| crystal | symmetry | method | result |
|---|---|---|---|
| LaIr | C2/m | DFT-HSE06 | cell volume (Z = 4) 246.1 Å³ |
| intermetallic ScTa3Zr2 | P-62m | DFT-HSE06 | volume of the conventional unit cell (6 atoms) 123.5 Å³; volume per atom 20.59 Å³ |
| zincblende mercury(II) sulfide | - | Stillinger-Weber (force field) | volume of the unit cell (Z = 4) 201.0 Å³ |
| NaTl-type LiZn | - | DFT-r2SCAN | volume of the conventional unit cell 227.9 Å³; number of formula units Z 8 |
| intermetallic MnPb | P2_13 | DFT-PBEsol | unit cell volume 155.5 Å³; number of atoms in the cell 8; volume per atom 19.43 Å³ |
| cesium copper sulfide CsCu3S2 | C2/m | DFT-r2SCAN | unit cell volume (24 atoms) 471.4 Å³; volume per atom 19.64 Å³ |
| hafnium tungsten oxide HfWO5 | Pmm2 | MACE-MPA-0 (machine-learned potential) | unit cell volume 205.8 Å³; number of atoms in the cell 14 |
| MoO2S2W | Cmmm | DFT-PBEsol | volume of the unit cell (12 atoms) 168.9 Å³ |
| silver(III) fluoride | P6_322 | DFT-HSE06 | cell volume V (8 atoms) 112.2 Å³ |
| Al4AsInPSb3 | Cm | PET-OMat-S (machine-learned potential) | conventional cell volume 557.7 Å³; number of atoms in the cell 20 |
| potassium lithium niobium oxide KLiNb2O6 | R3 | DFT-r2SCAN | unit-cell volume (hexagonal axes) 376.5 Å³; number of formula units Z 3; volume per atom 12.55 Å³ |
| Mg2Pb2SSeTe2 | Pm | PET-MAD-S 1.6 (machine-learned potential) | volume of the unit cell 217.5 Å³; number of formula units Z 1 |
| intermetallic Mg6AuIn | P-6m2 | DFT-r2SCAN | unit-cell volume 162.9 Å³; number of atoms in the cell 8; volume per atom 20.36 Å³ |
| intermetallic PdBe3Al2 | R-3m | DFT-r2SCAN | unit cell volume (hexagonal axes) 207.2 Å³; number of formula units Z 3 |
| zinc indium tin nitride ZnIn2SnN4 | Pm | DFT-r2SCAN | unit cell volume (Z = 1) 116.7 Å³ |
| iron aluminum germanide Fe2Al2Ge | I4/mmm | DFT-r2SCAN | cell volume 125.3 Å³; number of formula units Z 2; volume per atom 12.53 Å³ |
| Cl4Nb2Se3 | P1 | r²SCAN+rVV10 | unit-cell volume (9 atoms) 226.4 Å³ |
| vanadium tungsten nitride VWN2 | Imm2 | DFT-r2SCAN | volume of the unit cell 74.93 Å³; number of atoms in the cell 8 |
| cryolite (sodium aluminum hexafluoride) | - | SCAN | cell volume V (20 atoms) 225.8 Å³ |
| intermetallic LiPtSn | F-43m | DFT-r2SCAN | cell volume 233.7 Å³; number of formula units Z 4 |
| intermetallic CaRhIn | Pnma | DFT-r2SCAN | cell volume (12 atoms) 261.6 Å³ |
| Ga5NP3As | Imm2 | PET-OMat-S (machine-learned potential) | cell volume 385.6 Å³; number of atoms in the cell 20 |
| gamma-InSe | R3m | r²SCAN+rVV10 | unit cell volume (hexagonal axes) 354.1 Å³; number of atoms in the cell 12 |
| β-NiZn | Pm-3m | DFT-PBE | conventional cell volume 24.01 Å³; number of formula units Z 1; volume per atom 12.01 Å³ |
| Sr2Ca2SiGeO8 | C2 | DFT-PBEsol | cell volume 399.2 Å³; number of formula units Z 2; volume per atom 14.26 Å³ |
| intermetallic WMoAl2 | Pmmm | PET-OMAD-S (machine-learned potential) | unit cell volume (4 atoms) 60.36 Å³ |
| thallium neptunium fluoride TlNp2F8 | C2/m | DFT-r2SCAN | conventional cell volume 348.9 Å³; number of formula units Z 2; volume per atom 15.86 Å³ |
| calcium tin fluoride CaSnF6 | R-3 | DFT-PBE | volume of the unit cell (hexagonal axes) 444.3 Å³; number of formula units Z 3 |
| hafnium(IV) silicate | F-43m | DFT (LDA) | cell volume 534.1 Å³; number of formula units Z 4 |
| In3Ga2AsSb4 | R3m | DFT-HSE06 | volume of the unit cell (hexagonal axes) 938.2 Å³; number of formula units Z 3 |
| intermetallic Cu3Bi2 | P-3m1 | DFT-PBEsol | volume of the unit cell 98.40 Å³; number of formula units Z 1; volume per atom 19.68 Å³ |
| magnesium hafnate | R-3 | DFT-r2SCAN | conventional cell volume (hexagonal axes) 343.9 Å³; number of formula units Z 6 |